At the r²SCAN level, CaAu2Cd5 [Immm] shows a bulk modulus of 60 GPa.
According to r²SCAN+rVV10, ZrSe2 on ZrSeS has a binding energy of 13.6 meV/Å², a spacing of 3.34 Å and an interface dipole of 0.000897 eV.
At the r²SCAN level, hexagonal AgRhSe2 [No. 194] shows an energy above hull of 32 meV/atom, a cohesive energy of 3.70 eV/atom and a density of 6.86 g/cm³.
According to r²SCAN+U, SrGe2VO7 [C2] has an energy above hull of 76 meV/atom and a density of 4.75 g/cm³.
At the r²SCAN+rVV10 level, triclinic C8H5Cl2NO2S4 [No. 2] shows an electrons per atom (filled shells, C 2p) of 2.5, a band centre from the valence band top (filled shells, C 2p) of -5.90 eV, an electrons per atom (filled shells, H 1s) of 0.7, a band centre from the valence band top (filled shells, H 1s) of -5.56 eV, an electrons per atom (filled shells, O 2p) of 4.6 and a band centre from the valence band top (filled shells, O 2p) of -4.20 eV.
At the r²SCAN-L level, rhombohedral NaInSe2 [No. 160] shows an energy of formation of -0.94 eV/atom.
According to HSE, triclinic KPuH2Br8 [No. 2] has a computed band gap of 1.55 eV.
According to r²SCAN+rVV10 shifted to the HSE06 gap, monoclinic CsRbCu2Se2 [No. 11] has a refractive index at long wavelengths of 2.06, an electronic permittivity of 4.25, a refractive index at 589 nm of 2.24, a birefringence at long wavelengths of 0.400, a birefringence at 589 nm of 0.670 and an onset of direct absorption at 1 per μm of 2.63 eV.
At the r²SCAN level, tetragonal YTi2Rh3 [No. 123] (remark: metallic, and in good metals electrons carry most of the heat) shows an electronic thermal conductivity by Wiedemann Franz at 300 K of 15 W/(m K), a bulk over shear modulus of 2.94, a longitudinal sound speed of 5.31 km/s, a transverse sound speed of 2.57 km/s, a mean sound speed of 2.89 km/s, a Debye temperature of 338 K and a minimum lattice thermal conductivity of 0.90 W/(m K).
At the r²SCAN level, tetragonal NiPd2Pt [No. 123] shows a magnetisation of 0.39 T and a spin polarisation at Fermi level of -58 %.
At the r²SCAN level, monoclinic Ho7Au2Te2 [No. 12] shows a nearest neighbours (Ho–Au) of 2.90 Å and a nearest neighbours (Ho–Te) of 3.07 Å.
At the r²SCAN+U level, triclinic CuNiP2O7 [No. 2] shows a mean Bader charge (Cu) of 1.34 e, a mean Bader charge (Ni) of 1.46 e, a mean Bader charge (P) of 3.89 e and a mean Bader charge (O) of -1.51 e.
At the r²SCAN level, hexagonal ErZnGe [No. 194] shows an energy of the cheapest swap of two unlike atoms of 1.19 eV.
According to r²SCAN, orthorhombic Cr2CoIr [No. 25] has a computed band gap of 0.00 eV.
At the r²SCAN level, Zr2Ti5Co2Rh [P4/mbm] shows an interband ε2 (3 eV) of 21 and an interband ε2 (5 eV) of 9.3.
According to r²SCAN, tetragonal ThAgPO [No. 129] has an electronic permittivity of 12.8, an ionic permittivity of 27.2, a refractive index of 3.58, a birefringence of 0.620, a reflectance below the gap of 0.318 and an electronic polarisability of 13.3 Å³ per formula unit.